Simulation summary

When KAlF4 (space group P4/mmm) is calculated with HSE06, the calculated Eg (direct) is 9.74 eV and the bandgap calculated with spin–orbit coupling (SOC) is 9.28 eV. We ran r²SCAN on H6HfK2 (space group #189) and found that its CBM effective mass is 2.00 m₀. We ran r²SCAN on DyNaS2 (space group #166) and found that its Na-site Vzz is -0.139 ×10²¹ V/m², its EFG asymmetry parameter η at the Na site is 0.00, its Na quadrupolar coupling magnitude is 0.351 MHz, its highest nuclear quadrupole resonance frequency of sodium is 0.175 MHz, its S-site Vzz is -0.035 ×10²¹ V/m² and its EFG asymmetry parameter η at the S site is 0.00. We ran r2SCAN+U on Ag2BaF6Ni (space group #14) and found that its Ni-site Vzz is -2.22 ×10²¹ V/m², its EFG asymmetry parameter η at the Ni site is 0.83, its Ni quadrupolar coupling magnitude is 8.68 MHz and its highest nuclear quadrupole resonance frequency of nickel is 4.82 MHz. When Br2I2Li2Zn (space group #1) is calculated with MACE-MPA-0 (machine-learned potential), the cell volume per atom is 32.9 A^3/atom. We ran r²SCAN on BiGa2S4 (space group #126) and found that its mean atoms-in-molecules (AIM) charge on Bi is 1.00 e, its mean atoms-in-molecules (AIM) charge on Ga is 1.31 e and its mean atoms-in-molecules (AIM) charge on S is -0.91 e. When monolayer PtTe2 on graphite is calculated with r2SCAN+rVV10, the unrelaxed work of separation W_sep is 0.297 J/m², the height of the monolayer above the substrate surface is 3.63 Å, the contact work function is 4.12 eV and the sheet-induced vacuum level shift is 0.341 eV. When the TiW (110) [bcc (110)]/ScAuSn (110) interface is calculated with r2SCAN+rVV10 (remark: this method failed a lab check: work of separation), the work of separation (WoS) is 3.75 J/m². We ran r²SCAN on GeS2 (space group #122) and found that its mh* (Fröhlich model) is 0.76 m₀ and its Fröhlich effective mass for electrons is 1.3 m₀. We ran r2SCAN+rVV10 on C4HN5 (space group #14) and found that its second-order elastic constant C44 is 5.4 GPa, its second-order elastic constant C55 is 8.0 GPa, its second-order elastic constant C66 is 11.2 GPa, its second-order elastic constant C15 is 2.2 GPa, its second-order elastic constant C25 is 2.4 GPa and its second-order elastic constant C35 is -0.1 GPa. When Al_Ge in low-temperature Ge3Ru2 (crystallographic site 8d, x/a = 0.17, y/b = 0.07, z/c = 0.59) is calculated with r2SCAN with HSE06 band edges, the (0/-) thermodynamic transition level above the valence band edge is 0.00 eV and the (0/-) thermodynamic transition level below the conduction band edge is 0.87 eV. When B16Co7O32Zn (space group #5) is calculated with r2SCAN+U, the maximum magnetic moment on an individual atom is 2.63 Bohr magnetons, the net magnetization is 0.08 T and the energy of the lowest non-ferromagnetic order relative to the ferromagnetic state is -5 meV per magnetic atom. When Ba4KOSb3 (space group #140) is calculated with r²SCAN, the E_f is -1.57 eV/atom. We ran HSE06 on KP3 (space group #140) (with the lattice vectors of RbP3) and found that its calculated electronic band gap is 1.87 eV. When Ca5Ga2In2 (space group #64) is calculated with r²SCAN, the reflectance at a wavelength of 450 nm is 58 %, the reflectance at a wavelength of 550 nm is 55 %, the reflectance at a wavelength of 633 nm is 53 % and the reflectance at a wavelength of 650 nm is 53 %. We ran r2SCAN with HSE06 band edges on a ZrSi2 contact on In2AsP (001) (remark: this method failed a lab check: a barrier's change between two contacts on one III–V crystal; this method failed a lab check: a barrier's change between two nitrides or other such compounds on Si or Ge) and found that its electron Schottky barrier is 0.05 eV and its hole Schottky barrier is 0.70 eV. When the Sn_Si-C_Si associate in alpha-quartz O2Si (space group #154) is calculated with PBE0, the E_bind (C_Si^+ + Sn_Si^0 → (C_Si–Sn_Si)^+, positive if bound) is 0.57 eV and the E_bind (C_Si^0 + Sn_Si^0 → (C_Si–Sn_Si)^0, positive if bound) is 0.55 eV. When Au4Ba5Pd (space group #123) is calculated with r²SCAN, the cell volume per atom is 31.1 A^3/atom. When the WN (10-10)/Ge (111) interface, lattice match 3 is calculated with r2SCAN+rVV10 (remark: this method failed a lab check: work of separation), the work of separation (WoS) is 1.49 J/m². We ran r²SCAN on the (21-30) surface plane of NiPrZn (space group #189) (NSP calculation) and found that its specific surface energy is 1.19 J/m². We ran HSE06+SOC on electrons in Ag2In2S3Te (space group #5) and found that its Seebeck coefficient at 600 K and a carrier concentration of 1e+18 cm⁻³ is -340 uV/K, its Seebeck coefficient at 600 K and a carrier concentration of 1e+19 cm⁻³ is -159 uV/K and its Seebeck coefficient at 600 K and a carrier concentration of 1e+20 cm⁻³ is -50 uV/K. When the (01-12) surface plane of MoO6V3 (space group #146) (terminated by 2 O, with VMo beneath, from the bulk band edges) is calculated with r2SCAN+U, the surface EA is 3.44 eV. When LaBO3 (011) deposited on ZnF2 (101) is calculated with r2SCAN+rVV10 with HSE06 band edges, the VBO (film relative to the substrate) is 3.05 eV and the CBO (film relative to the substrate) is 3.63 eV. We ran r²SCAN on C2MoSc (space group #8) (NSP calculation) and found that its cell volume per atom is 11.1 A^3/atom. When In3GaSe3S (space group Cm) (+1% uniaxial strain along [001]) is calculated with rVV10 (remark: without LO-TO splitting), the top zone-centre optical mode is 262 cm⁻¹. When RuSc2 (space group #139) is calculated with r²SCAN, the unscreened plasma frequency is 1.24 eV, the root-mean-square Fermi velocity is 3.27 ×10⁵ m/s, the ρ0 × λ is 114 ×10⁻¹⁶ Ω m², the minimum plasma energy ħω_p is 0.82 eV, the maximum Drude plasma frequency is 1.81 eV and the product of bulk resistivity and mean free path (ρ0λ) along the optimal axis is 55.6 ×10⁻¹⁶ Ω m². When CsHSi (space group #11) is calculated with PET-MAD-S 1.6 (machine-learned potential), the E_f is -0.15 eV/atom. We ran r²SCAN on ordered Mg0.4Cd0.6Se (space group #119) (remark: signs depend on the cell's orientation) and found that its SHG coefficient d31 is -15.2 pm/V. When Pd9Sn4Sr2 (space group #164) is calculated with r²SCAN, the Sr-site Vzz is -4.35 ×10²¹ V/m², the EFG asymmetry parameter η at the Sr site is 0.00, the Sr quadrupolar coupling magnitude is 32.1 MHz and the highest nuclear quadrupole resonance frequency of strontium is 5.34 MHz. We ran r2SCAN+rVV10 on C11H11ClN2O3 (space group #2) and found that its hole effective mass at 9° from the b axis is 12 m₀, its effective mass of holes in a direction inclined at 20° to [10−1] is 18 m₀ and its effective mass of holes in a direction inclined at 16° to [1−11] is 32 m₀. We ran r²SCAN on CuFePt2 (space group #139) and found that its electronic density of states N(EF) with SO coupling is 0.41 per eV per atom and its atomisation energy per atom including spin-orbit effects is 5.01 eV/atom. We ran r²SCAN on Fe2Pd3Pt (space group Cmcm) and found that its D(EF) is 0.49 per eV per atom.